Calculated properties

compound	symmetry	functional	C33 [GPa]	C44 [GPa]	Voigt-Reuss-Hill Poisson ratio ν_VRH	longitudinal sound velocity vl (polycrystalline) [km/s]	transverse acoustic velocity vT in polycrystalline form [km/s]	θD^el [K]
Y₂TiIr₃	P4/mmm	DFT-r2SCAN	292.2	59.70	0.325	4.519	2.302	292.1